Computed values

Q: What does r2SCAN meta-GGA give for Ga$_{3}$Mg$_{4}$La (P4/mmm)?
A: The convex hull distance ΔE$_{hull}$ is 0.0 meV per atom, the E$_{coh}$ per atom is 2.80 eV per atom, the Fermi-level density of states is 0.33 per eV per atom, the band-structure Sommerfeld coefficient γ$_{band}$ is 6.24 mJ/(mol K²) and the calculated density is 4.10 g/cc.

Q: What does r2SCAN+U give for Fe$_{2}$CaSi$_{4}$O$_{12}$ (C2)?
A: The C$_{V}$ at 50 K is 28 J/(mol K), the C$_{V}$ at 100 K is 104 J/(mol K), the C$_{V}$ at 200 K is 232 J/(mol K), the C$_{V}$ at 298 K is 310 J/(mol K), the C$_{V}$ at 600 K is 412 J/(mol K) and the C$_{V}$ at 1000 K is 448 J/(mol K).

Q: What does r2SCAN+rVV10 give for glassy Hf$_{14.4}$Ba$_{14.1}$Zr$_{9.5}$O$_{62}$ (remark: a learned potential made the glass)?
A: The S$_{vib}$(300 K) is 2.91 k_B per atom and the zero-point vibrational energy is 58.7 meV per atom.

Q: What does r2SCAN meta-GGA give for Al$_{5}$Ba$_{6}$N (R$\bar{3}$c)?
A: The convex hull distance ΔE$_{hull}$ is 44 meV per atom, the E$_{coh}$ per atom is 3.32 eV per atom, the Fermi-level density of states is 0.53 per eV per atom, the band-structure Sommerfeld coefficient γ$_{band}$ is 14.9 mJ/(mol K²) and the calculated density is 4.02 g/cc.

Task: estimate the r2SCAN meta-GGA result for PdRh$_{2}$V (P4/mmm).
Answer: convex hull distance ΔE$_{hull}$ 76 meV per atom, E$_{coh}$ per atom 5.21 eV per atom, Fermi-level density of states 0.94 per eV per atom, band-structure Sommerfeld coefficient γ$_{band}$ 8.84 mJ/(mol K²) and calculated density 10.96 g/cc

Task: estimate the r2SCAN meta-GGA result for Pt$_{4}$Rh$_{5}$Ti$_{4}$ (I4/m).
Answer: convex hull distance ΔE$_{hull}$ 40 meV per atom, E$_{coh}$ per atom 6.12 eV per atom, Fermi-level density of states 0.63 per eV per atom, band-structure Sommerfeld coefficient γ$_{band}$ 19.2 mJ/(mol K²), calculated density 12.97 g/cc and ΔH$_{f}$ (incl. SOC) -0.831 eV per atom

Task: estimate the r2SCAN+rVV10 result for Ga$_{2}$Mg$_{3}$Se$_{6}$ (R3).
Answer: vibrational entropy at 50 K 54 J/(mol K), vibrational entropy at 100 K 140 J/(mol K), vibrational entropy at 200 K 280 J/(mol K), vibrational entropy at 298 K 378 J/(mol K), vibrational entropy at 600 K 562 J/(mol K) and vibrational entropy at 1000 K 701 J/(mol K)

Task: estimate the PBEsol+DMFT result for Rh$_{5}$Ru$_{3}$ (Pmm2).
Answer: electronic specific-heat coefficient γ 27.248 mJ/(mol K²)

Task: estimate the PBEsol+DMFT result for CaLaNb2O6 (R32).
Answer: electronic specific-heat coefficient γ 13.80 mJ/(mol K²)

Q: What does r2SCAN meta-GGA give for PbHgNa$_{2}$ (F$\bar{4}$3m)?
A: The convex hull distance ΔE$_{hull}$ is 18 meV per atom, the E$_{coh}$ per atom is 1.61 eV per atom, the Fermi-level density of states is 0.14 per eV per atom, the band-structure Sommerfeld coefficient γ$_{band}$ is 1.32 mJ/(mol K²), the calculated density is 7.54 g/cc and the ΔH$_{f}$ (incl. SOC) is -0.295 eV per atom.

Q: What does PBEsol+DMFT give for IrNi$_{5}$Co (I4mm)?
A: The electronic specific-heat coefficient γ is 97.30 mJ/(mol K²).

Task: estimate the PBEsol+DMFT result for NiSc$_{2}$In (P4/mmm).
Answer: electronic specific-heat coefficient γ 6.304 mJ/(mol K²)

Task: estimate the PBEsol+DMFT result for CaCuO2 (Cmmm).
Answer: electronic specific-heat coefficient γ 3.712 mJ/(mol K²)

Q: What does r2SCAN meta-GGA give for Ba2NiPt6P (R-3m)?
A: The convex hull distance ΔE$_{hull}$ is 51 meV per atom, the E$_{coh}$ per atom is 5.32 eV per atom, the Fermi-level density of states is 0.44 per eV per atom, the band-structure Sommerfeld coefficient γ$_{band}$ is 10.3 mJ/(mol K²), the calculated density is 12.31 g/cc and the ΔH$_{f}$ (incl. SOC) is -0.669 eV per atom.

Task: estimate the r2SCAN+rVV10 result for glassy Si$_{24.6}$Al$_{13.2}$O$_{48.5}$N$_{13.7}$ (remark: a learned potential made the glass).
Answer: S$_{vib}$(300 K) 1.54 k_B per atom and zero-point vibrational energy 102 meV per atom

Task: estimate the r2SCAN+rVV10 result for SbTe (P-3m1).
Answer: vibrational entropy at 50 K 19.0 J/(mol K), vibrational entropy at 100 K 44.6 J/(mol K), vibrational entropy at 200 K 76.4 J/(mol K), vibrational entropy at 298 K 95.8 J/(mol K), vibrational entropy at 600 K 130.4 J/(mol K) and vibrational entropy at 1000 K 155.8 J/(mol K)

Q: What does GGA-PBEsol give for GaCuPdMg (F$\bar{4}$3m)?
A: The lowest zone-center optical phonon frequency (negative if imaginary) is 108.7 1/cm, the linear CTE α$_{avg}$ (300 K) is 19.78 10⁻⁶/K, the average Grüneisen parameter at 300 K is 2.590, the constant-pressure heat capacity at 300 K is 99.36 J/(mol K) and the entropy S at T = 298.15 K is 148.04 J/(mol K).

Q: What does PBEsol+DMFT give for Al$_{5}$CuAgRh (P3m1)?
A: The electronic specific-heat coefficient γ is 6.064 mJ/(mol K²).

Task: estimate the r2SCAN meta-GGA result for AlZnPSe (R3m).
Answer: vibrational entropy at 50 K 10.4 J/(mol K), vibrational entropy at 100 K 34.4 J/(mol K), vibrational entropy at 200 K 78.8 J/(mol K), vibrational entropy at 298 K 112.0 J/(mol K), vibrational entropy at 600 K 177.2 J/(mol K) and vibrational entropy at 1000 K 227.2 J/(mol K)

Q: What does r2SCAN meta-GGA give for Pt$_{7}$Rh$_{5}$ (P$\bar{1}$)?
A: The convex hull distance ΔE$_{hull}$ is 6 meV per atom, the E$_{coh}$ per atom is 5.60 eV per atom, the Fermi-level density of states is 1.46 per eV per atom, the band-structure Sommerfeld coefficient γ$_{band}$ is 41.2 mJ/(mol K²), the calculated density is 17.67 g/cc and the ΔH$_{f}$ (incl. SOC) is -0.024 eV per atom.

Q: What does r2SCAN+U+rVV10 give for Mn$_{3}$K$_{2}$Cl$_{8}$ (C2/m)?
A: The vibrational entropy at 50 K is 61 J/(mol K), the vibrational entropy at 100 K is 176 J/(mol K), the vibrational entropy at 200 K is 356 J/(mol K), the vibrational entropy at 298 K is 476 J/(mol K), the vibrational entropy at 600 K is 697 J/(mol K) and the vibrational entropy at 1000 K is 862 J/(mol K).

Q: What does PBEsol+DMFT give for CrAs$_{2}$ (P6$_{3}$/mmc)?
A: The electronic specific-heat coefficient γ is 1.785 mJ/(mol K²).

Task: estimate the r2SCAN+U+rVV10 result for MoSnO$_{2}$ (P2/c).
Answer: convex hull distance ΔE$_{hull}$ 67 meV per atom, Fermi-level density of states 0.12 per eV per atom, band-structure Sommerfeld coefficient γ$_{band}$ 1.16 mJ/(mol K²), calculated density 6.83 g/cc and ΔH$_{f}$ (incl. SOC) -1.518 eV per atom

Task: estimate the GGA-PBEsol result for AlGaN2 (Pmc21).
Answer: lowest zone-center optical phonon frequency (negative if imaginary) 140.1 1/cm, linear CTE α$_{avg}$ (300 K) 3.407 10⁻⁶/K, average Grüneisen parameter at 300 K 0.796, constant-pressure heat capacity at 300 K 66.24 J/(mol K) and entropy S at T = 298.15 K 53.64 J/(mol K)

Q: What does PBEsol+DMFT give for a (001)-oriented surface of Cr$_{2}$W (I4/mmm) (t$_{film}$ = 17.6 Å)?
A: The electronic specific-heat coefficient γ is 17.604 mJ/(mol K²).

Q: What does r2SCAN meta-GGA give for InAuTi$_{2}$ (Pmmm)?
A: The convex hull distance ΔE$_{hull}$ is 26 meV per atom, the E$_{coh}$ per atom is 4.17 eV per atom, the Fermi-level density of states is 0.62 per eV per atom, the band-structure Sommerfeld coefficient γ$_{band}$ is 5.80 mJ/(mol K²), the calculated density is 9.41 g/cc and the ΔH$_{f}$ (incl. SOC) is -0.396 eV per atom.

Q: What does GGA-PBEsol give for FeCa$_{2}$H$_{6}$ (Fm$\bar{3}$m)?
A: The lowest zone-center optical phonon frequency (negative if imaginary) is 213.4 1/cm, the linear CTE α$_{avg}$ (300 K) is 14.34 10⁻⁶/K, the average Grüneisen parameter at 300 K is 1.336, the constant-pressure heat capacity at 300 K is 105.03 J/(mol K) and the entropy S at T = 298.15 K is 96.30 J/(mol K).

Q: What does r2SCAN meta-GGA give for cadmium thiogallate (Ga$_{2}$CdS$_{4}$)?
A: The vibrational entropy at 50 K is 26.6 J/(mol K), the vibrational entropy at 100 K is 72.1 J/(mol K), the vibrational entropy at 200 K is 151.9 J/(mol K), the vibrational entropy at 298 K is 211.4 J/(mol K), the vibrational entropy at 600 K is 326.2 J/(mol K) and the vibrational entropy at 1000 K is 413.7 J/(mol K).
Experimentally, it has a standard entropy of 226.1 J/(mol K) (298 K, heat capacity integration).

Task: estimate the r2SCAN, harmonic result for MoY$_{6}$O$_{12}$ (R$\bar{3}$).
Answer: harmonic vibrational entropy at 298 K from r2SCAN 380 J/(mol K), largest vibrational wavenumber at the Brillouin-zone centre (r2SCAN, LO shift omitted) 761 1/cm, r²SCAN minimum phonon frequency (negative if imaginary, otherwise set to 0) 0 1/cm, r2SCAN frequency of the lowest optical mode at Γ (negative values denote imaginary frequencies) 112 1/cm, centre of gravity of the r²SCAN vibrational density of states 334 1/cm and vibrational zero-point energy at the r²SCAN level 62.1 meV per atom

Q: What does r2SCAN meta-GGA give for Heusler GaTiCo$_{2}$?
A: The C$_{V}$ at 50 K is 12.0 J/(mol K), the C$_{V}$ at 100 K is 48.0 J/(mol K), the C$_{V}$ at 200 K is 81.2 J/(mol K), the C$_{V}$ at 298 K is 90.8 J/(mol K), the C$_{V}$ at 600 K is 97.2 J/(mol K) and the C$_{V}$ at 1000 K is 98.8 J/(mol K).

Task: estimate the r2SCAN meta-GGA result for ScCuAgF$_{6}$ (C2/c).
Answer: vibrational entropy at 50 K 34.2 J/(mol K), vibrational entropy at 100 K 90.0 J/(mol K), vibrational entropy at 200 K 186.3 J/(mol K), vibrational entropy at 298 K 259.2 J/(mol K), vibrational entropy at 600 K 404.1 J/(mol K) and vibrational entropy at 1000 K 515.7 J/(mol K)

Q: What does PBEsol+DMFT give for Fe$_{3}$CrTe$_{4}$ (P$\bar{4}$3m) (-3% (001) biaxial strain, out-of-plane dimension fixed)?
A: The electronic specific-heat coefficient γ is 100.88 mJ/(mol K²).